First-principles data

Q: What does r²SCAN give for CaAgIn6 (Cmmm)?
A: The volume of the unit cell (Z = 2) is 403.2 Å³ and the volume per atom is 25.20 Å³.

Q: What does SevenNet-0 (machine-learned potential) give for orthorhombic AlAu<sub>3</sub>Pd<sub>3</sub>Ni (C222, no. 21) (remark: doubtful: it relaxed to a cell whose proportions differ from the given one's by over 8%)?
A: The volume of the unit cell (32 atoms) is 500.6 Å³.

Task: estimate the SOGGA result for tetragonal CoLaSi (P4/nmm, no. 129).
Answer: volume of the unit cell (6 atoms) 112.9 Å³

Q: What does HSE12+SOC give for AgCuSb (F-43m)?
A: The volume of the unit cell is 236.5 Å³, the number of formula units Z is 4 and the volume per atom is 19.71 Å³.

Q: What does HSE12s give for YZrTi2P2 (I4mm)?
A: The volume of the unit cell (12 atoms) is 209.7 Å³.

Q: What does PET-MAD-S 1.6 (machine-learned potential) give for ScAl3C3 (P63/mmc)?
A: The volume of the unit cell is 162.6 Å³, the number of formula units Z is 2 and the volume per atom is 11.62 Å³.

Task: estimate the r²SCAN result for cubic Be<sub>2</sub>CuNi (Fm-3m, no. 225).
Answer: volume of the unit cell 145.9 Å³, number of formula units Z 4 and volume per atom 9.120 Å³

Task: estimate the PET-OMat-S (machine-learned potential) result for trigonal PbSi<sub>2</sub> (P3m1, no. 156).
Answer: volume of the unit cell 162.3 Å³ and number of atoms in the cell 6